[SevenNet-l3i5 (machine-learned potential)] Zn2Ca5O7 in C2/m: unit cell volume (28 atoms) = 364.2 Å³
[MACE-MPA-0 (machine-learned potential)] Pd2Pt3 in C2/m: unit cell volume = 155.0 Å³, number of atoms in the cell = 10, volume per atom = 15.50 Å³
[LDA] ZnBa2TeO6 in Fm-3m: unit cell volume = 515.1 Å³, number of formula units Z = 4
[SevenNet-l3i5 (machine-learned potential)] GeTi2O6 in C2: unit cell volume = 331.9 Å³, number of atoms in the cell = 18
[revPBE0] SnPb4S3Se2 in Imm2: unit cell volume = 562.5 Å³, number of formula units Z = 2
[GGA-PBEsol] Sn2GeSi in R3m: unit cell volume (hexagonal axes) = 332.0 Å³, number of formula units Z = 3, volume per atom = 27.67 Å³
[r²SCAN] Au in Im-3m: unit cell volume = 35.80 Å³, number of atoms in the cell = 2
[r²SCAN] Bi10Ra8O27 in R-3: unit cell volume (hexagonal axes) = 2311 Å³, number of formula units Z = 3, volume per atom = 17.12 Å³